According to r²SCAN+rVV10, Mg2GeZnO4 in Pmm2 has a lowest optical phonon frequency at Γ (imaginary shown as negative) of -261.5 cm⁻¹.

According to r2SCAN, Cd3SnSe4 in I-42m (on the lattice of Cd3ZnSe4) has a lowest optical phonon frequency at Γ (imaginary shown as negative) of -48.19 cm⁻¹.

At the PET-OMat-S (machine-learned potential) level, HfRuFeAl in No. 216 shows a lowest optical phonon frequency at Γ (imaginary shown as negative) of 184.5 cm⁻¹.

At the MACE-MPA-0 (machine-learned potential) level, gamma′-Ni3Al in Pm-3m shows a lowest optical phonon frequency at Γ (imaginary shown as negative) of 180.8 cm⁻¹.